## gallium arsenide (GaAs), shear strain of +0.75% between the [110] and [001] directions
bond-order (force field) results
E_strained − E_unstrained: 0.191 meV per atom
τ: 0.362 GPa

## platinum sulfide (PtS2) [No. 164], nanosheet, 1 monolayer
PBE+D3(BJ) results
cleavage energy: 0.57 J/m2